Simulation summary

* K2LiSrCl5 (Cmc2_1): r2SCAN+rVV10 mean Bader charge (K) 0.86 e, mean Bader charge (Li) 0.90 e, mean Bader charge (Sr) 1.61 e, mean Bader charge (Cl) -0.85 e
* KGdP4O12 (P21/c): r2SCAN meta-GGA field gradient Vzz (K) -1.51 ×10²¹ V/m², field gradient's asymmetry (K) 0.68, quadrupole coupling size (K) 2.20 MHz, highest NQR line (K) 1.18 MHz, field gradient Vzz (Gd) -9.95 ×10²¹ V/m², field gradient's asymmetry (Gd) 0.97
* Sr5In2Sn (I4/mcm), 119Sn Mössbauer spectrum: r2SCAN meta-GGA isomer shift against CaSnO3 or SnO2 (Sn) 1.91 mm/s, quadrupole splitting (Sn) 0.05 mm/s, field gradient Vzz (Sn) -0.63 ×10²¹ V/m², field gradient's asymmetry (Sn) 0.00
* barium tungsten oxide-II, vacancy on the oxygen sublattice, 4e site (0.22, 0.73, 0.55): r2SCAN with HSE06 band edges (remark: further charges may be stable) transition level above valence band (+2/+1) 3.79 eV, transition level below conduction band (+2/+1) 1.34 eV, transition level above valence band (+1/0) 3.83 eV, transition level below conduction band (+1/0) 1.30 eV
* strontianite (strontium carbonate) (Pnma): r2SCAN+D4 calculated band gap 5.1 eV
* antifluorite dimagnesium germanide: r2SCANh elastic constant C33 127 GPa, elastic constant C44 49.9 GPa, elastic constant C66 49.9 GPa; vs lab value: C44 47 GPa (single crystal, 298 K, adiabatic)
* Zr6CoGa2 (P-62m), tantalum replacing zirconium (14-fold site), 16.7% Ta-doped: WC density of states within about 0.4 eV of the Fermi level 1.039 states/eV per atom
* LaMnCrO6 (P-31c): r2SCAN+U gap slope with pressure -2.1 meV/GPa, calculated gap slope with log volume 0.31 eV, calculated least direct gap slope with log volume -0.79 eV, log moment slope with log volume 0.54, hydrostatic bulk modulus 150 GPa
* YbCu4Cd (F-43m): r2SCAN meta-GGA interband ε2 (0.5 eV) 116, interband ε2 (0.75 eV) 60, interband ε2 (1 eV) 32, interband ε2 (1.25 eV) 16, interband ε2 (1.5 eV) 11, interband ε2 (2 eV) 17
* Cu2InAlSe4 (I-4), holes: HSE06 + SOC highest power factor over relaxation time (with a coefficient of at least 100 microvolt per K, 300 K) 11 ×10¹⁰ W/(m K² s)
* Ruddlesden–Popper Sr3Ti2O7: r2SCAN meta-GGA bulk modulus 154 GPa
* GaAlS3 (Cc), holes: HSE06 + SOC Seebeck coefficient at 300 K (doping 1e+18 per cm³) 633 μV/K, Seebeck coefficient at 300 K (doping 1e+19 per cm³) 435 μV/K, Seebeck coefficient at 300 K (doping 1e+20 per cm³) 241 μV/K, Seebeck coefficient at 300 K (doping 1e+21 per cm³) 83 μV/K
* TmNi4As2 (P4_2/mnm): r2SCAN meta-GGA band centre from the Fermi level (filled shells, As 4p) -4.92 eV
* Sr2CuAu4Ga3 (P-4m2): r2SCAN meta-GGA field gradient Vzz (Sr) -0.82 ×10²¹ V/m², field gradient's asymmetry (Sr) 0.47, quadrupole coupling size (Sr) 6.04 MHz, highest NQR line (Sr) 0.989 MHz, field gradient Vzz (Cu) 2.19 ×10²¹ V/m², field gradient's asymmetry (Cu) 0.00
* SrRh2Sn (P63/mmc): r2SCAN meta-GGA formation energy -0.5 eV/atom
* antifluorite disodium selenide, praseodymium replacing sodium, defect formation energy minimized over growth conditions: r2SCAN+rVV10 with HSE06 band edges (remark: further charges may be stable) formation energy with Fermi level in mid gap -0.27 eV